Compound; Symmetry; System; Functional; Remark; Result
V5W3O20; P1; neutral tungsten-site vacancy, 1a site (0.99, 0.5, 0.5), W-rich conditions; r2SCAN+U; -; change in total magnetic moment -6 μ_B
NaBeVSe3; Cmcm; -; DFT-r2SCAN; -; E_form -1.03 eV per atom
CdSnO2; I-42d; lattice parameters set to CdZnO2 values; DFT-r2SCAN; -; "average nearest-neighbor distance 2.072 Å; Sn-site bond length averaged over the 4 nearest neighbours 2.065 Å"
SrHfP2; R3m; -; DFT-r2SCAN; -; Fermi-level DOS including spin-orbit effects 0.11 per eV per atom
RuRh4Pt4; I4/mmm; -; DFT-r2SCAN; -; "ω_p 6.08 eV; rms electron group velocity at E_F 3.80 ×10⁵ m/s; interconnect figure of merit ρλ 5.58 ×10⁻¹⁶ Ω m²; minimum plasma energy ħω_p 6.02 eV; largest principal value of ω_p 6.19 eV; product of resistivity and electron mean free path along the most favourable axis 5.19 ×10⁻¹⁶ Ω m²"
Y3Zn2CdIn6; C2/m; -; MACE-MPA-0 (machine-learned potential); -; E_form -0.39 eV per atom
NbCo4Ge3; I4/mmm; -; PBEsol+DMFT; -; "largest lasting magnetic moment of any d shell in the paramagnetic regime 0.315 μ_B; largest instantaneous d-shell magnetic moment 1.699 μ_B; quasiparticle mass enhancement 1.523"
ErMoB3; P21/m; -; DFT-r2SCAN; -; "imaginary part of the interband dielectric function at 3 eV 12; imaginary part of the interband dielectric function at 5 eV 9.2"
film of cubic ZnS (100) on β-In2S3 (001); -; -; r2SCAN+rVV10 with HSE06 band edges; -; "VBO (ZnS relative to In2S3) 0.38 eV; CBO (ZnS relative to In2S3) 1.85 eV"
La2Hf2O5Te2; I4/mmm; T = 300 K; r2SCAN+rVV10; -; "cutoff frequency for 50% of the phonon heat transport in 100 nm grains 73 cm⁻¹; cutoff frequency for 90% of the phonon heat transport in 100 nm grains 292 cm⁻¹"
TlFeO3; Pnma; -; r2SCAN+U; -; "energy above the hull (EAH) 30 meV atom⁻¹; mass per unit volume 8.94 g cm⁻³; ΔH_f (incl. SOC) -1.237 eV per atom"
CsCoF3; C2/m; T = 300 K; r2SCAN+U; -; "κ_L 1.9 W/m·K; isotope-pure lattice thermal conductivity (LTC) 1.9 W/m·K; lattice thermal conductivity at a crystallite size of 100 nm 1.5 W/m·K; lattice thermal diffusivity α_L 0.83 mm²/s; isochoric heat capacity Cv 2.25 MJ/(m³ K); heat-capacity-weighted anharmonic phonon linewidth as a percentage of frequency 3.7"
CaCu2O4; I41/a; -; DFT-PBEsol; -; "elastic shear modulus 56 GPa; E-modulus 146 GPa"
Si0.848C0.152:H glass (34 at.% H, 2.097 g/cc); -; -; r2SCAN+rVV10; "a learned potential made the glass; the alloy has partly unmixed"; "glass-limit thermal conductivity at 300 K from Cahill's formula 1.2 W/m·K; κ_min (Cahill-Pohl, high-T limit) 1.5 W/m·K; P-wave velocity V_P 7.12 km s⁻¹; transverse elastic wave velocity 3.98 km s⁻¹"
GdTa3O9; P21/m; -; DFT-r2SCAN; -; "logarithmic volume derivative of the magnetic moment 0.02; bulk modulus B 147 GPa"
Mo4Al2CN; P-31m; -; DFT-PBEsol; -; cell volume per atom 12.9 Å^3/atom
C8H10N2; P21/c; -; r2SCAN+rVV10; -; "mean C on-site force constant 811 N/m; mean H on-site force constant 226 N/m; mean N on-site force constant 645 N/m"
Y3BiSe2; P-3m1; -; r2SCAN+rVV10; -; D(E_F) 0.39 per eV per atom
Ta8Ir; I4/mmm; 193Ir Mössbauer parameters; DFT-r2SCAN; -; Ir isomer shift relative to Ir metal 1.19 mm/s
(H3O)Cl·H2O; P21/c; -; r2SCAN+rVV10; -; "average QTAIM charge of O -1.25 e; average QTAIM charge of H 0.64 e; average QTAIM charge of Cl -0.73 e"
NiAs-type niobium monosulfide; -; optimized from the NiAs prototype; DFT-PBEsol; -; "in-plane ρ_0 × λ (⊥ c) 7.740 10⁻¹⁶ Ω m²; ρλ along the c-axis 7.660 10⁻¹⁶ Ω m²"
Ba2Pd2Zn; C2/c; -; DFT-r2SCAN; -; "imaginary part of the interband dielectric function at 0.5 eV 53; imaginary part of the interband dielectric function at 0.75 eV 36; imaginary part of the interband dielectric function at 1 eV 26; imaginary part of the interband dielectric function at 1.25 eV 19; imaginary part of the interband dielectric function at 1.5 eV 18; imaginary part of the interband dielectric function at 2 eV 12"
Ag2BeSiTe4; I-4; -; strained cells' levels (r2SCAN, without spin-orbit coupling); -; valence-band deformation potential 2.3 eV
Hf2MnSe3S3; Cm; lattice parameters set to Ti2MnSe3S3 values; PBEsol+DMFT; -; "largest lasting magnetic moment of any d shell in the paramagnetic regime 3.285 μ_B; largest instantaneous d-shell magnetic moment 3.512 μ_B"